Calculated properties

compound	space group	theory	unit cell volume [Å³]	number of atoms in the cell	volume per atom [Å³]
Ga3LaPt	I4mm, no. 107	r2SCAN+SOC	200.3	10	20.03